DFT results

Formula; Space group; Theory; net magnetic moment μ [Bohr magnetons per atom]
Sc5Sb2Te2; Cmce; r2SCAN; 0.07